Simulation summary

Crystal	Symmetry	Method	Remark	Result
YMn2Ga2C	P4/mmm	r2SCAN+rVV10	other calculations of this phase find no net moment	net magnetic moment 5.35 μB per formula unit
Zn5Te4Se	P3m1	r2SCAN+rVV10	-	magnetic moment 0.00 μB per formula unit
ilmenite-type MnNiO₃	-	MS1	-	net moment 1.0 μB/formula unit
tetragonal Co2 Ga1 Mg3	P4/mmm, no. 123	HSE03	doubtful: it relaxed to a cell whose proportions differ from the given one's by over 8%; another spin order may be lower	magnetic moment 3.58 μB per formula unit
CsSmGeSe4	P212121	HSEsol	4f moments left out	net magnetisation per formula unit 0.00 μB
monoclinic C3 Lu2 Mo2	C2/m, no. 12	r²SCAN	-	total magnetic moment 0.00 μB/formula unit
tP4-B₂CO	-	r²SCAN	-	total magnetic moment per formula unit 0.00 μB
tetragonal Fe1 Ge1 Tb1	P4/nmm, no. 129	r²SCAN	4f moments left out	net moment 2.76 μB/formula unit
rhombohedral Cu1 Ni3	R3̄m, no. 166	r²SCAN	-	total magnetic moment 1.59 μB/formula unit
cubic In2 O7 V2	Fd3̄m, no. 227	r2SCAN+U	-	net moment 2.00 μB/formula unit
rhombohedral La2 O6 Sc1 Ti1	R3̄, no. 148	PBEsol	another spin order may be lower	magnetic moment 1.00 μB/formula unit
TaN2	C2/m	r²SCAN	the magnetic order is undecided	magnetic moment per formula unit 0.0 μB
rhombohedral Br1 Li2 Nb1 Se2	R3̄m, no. 166	HSE06+D3	-	magnetic moment per formula unit 0.00 μB
orthorhombic Ba2 In1 Sb1 Se5	Cmc2₁, no. 36	r2SCAN+rVV10	-	net moment 0.00 μB/formula unit
orthorhombic Ac1 Sb1 Te1	Pnma, no. 62	PBE	-	net magnetic moment 0.00 μB/formula unit
monoclinic Ge1 Pt2 Si1	P2₁/c, no. 14	r²SCAN	-	magnetic moment per formula unit 0.00 μB
rhombohedral Bi2 Ni3 S2	R3̄m, no. 166	r²SCAN	-	net magnetisation 0.00 μB per formula unit
orthorhombic Al1 Cs2 Mn1 S4	Fddd, no. 70	r2SCAN+rVV10	-	total spin moment per formula unit 0.00 μB
cubic As1 Cu12 Nb3 Te16	I4̄3m, no. 217	HSEsol	-	magnetic moment 0.00 μB per formula unit
VSi4C5	R3m	PBEsol+SOC	-	net magnetic moment 0.45 μB per formula unit
Y8ON7	Fm-3m	r²SCAN	-	net moment per formula unit 0.00 μB
rhombohedral As3 K1 Zn4	R3̄m, no. 166	r2SCAN+rVV10	-	magnetic moment 0.00 μB/formula unit
monoclinic Cl2 O6 Pb2 Pd1 Se2	P2₁/c, no. 14	r²SCAN	-	net magnetic moment 0.00 μB per formula unit
CdGeN2	Pca21	r²SCAN	-	net magnetic moment 0.00 μB/formula unit
triclinic Am1 O5 Te1	P1̄, no. 2	r²SCAN	-	net magnetisation per formula unit 0.00 μB
orthorhombic Mn4 O7 Rb1 V1	Cmc2₁, no. 36	PBE+U	-	total magnetic moment 0.00 μB/formula unit
monoclinic La1 O6 Sr2 Ta1	Pc, no. 7	r²SCAN	-	total spin moment per formula unit 0.00 μB
CsLuZnTe3	Cmcm	r²SCAN	-	net magnetic moment 0.00 μB per formula unit
Ca4SnTe5	C2/m	r²SCAN	-	total spin moment 0.00 μB per formula unit
1T-ZrS₂	P3̄m1, no. 164	r2SCAN+D4	-	net moment 0.00 μB/formula unit
Cs3AgCa2Cl9	P-3m1	r2SCAN+rVV10	-	magnetic moment per formula unit 1.00 μB
Sr3AuPO2	Pbcm	r²SCAN	-	total spin moment 0.00 μB/formula unit